Crystal  Symmetry  System  Theory  Cutoff frequency for 50% of the phonon heat transport [cm^-1]  Cutoff frequency for 90% of the phonon heat transport [cm^-1]
Co2Te3O8  C2/c  at 300 K  r2SCAN+U  42  181
Cu3PS4  I-42m, no. 121  at 300 K  r²SCAN  41  69
CaMg6ZnO8  P4/mmm  at 600 K  r²SCAN  69  327
CdAlBiTe  R3m  at 300 K  r2SCAN+rVV10  30  62